Computed values

At the r2SCAN level, Ta$_{13}$Mo$_3$ (Amm2) shows a width of hyperbolic range of 0.00 eV and a mean interband ε2 from 800 to 2500 nm of 24.
At the HISS+SOC level, Pd$_7$Hg (Fm$\bar{3}$m) shows a calculated band gap of 0.0 eV.
According to revPBE, barite-type PbSO$_4$ has an electronic permittivity of 3.35.
At the r2SCAN shifted to the HSE06 gap level, Cu$_3$InTiS$_4$ (P2$_1$/m) shows a refractive index at long wavelengths of 2.73, an electronic permittivity of 7.46, a refractive index at 589 nm of 3.09, a birefringence at long wavelengths of 0.268, a birefringence at 589 nm of 0.374 and an onset of direct absorption at 1 per μm of 2.61 eV.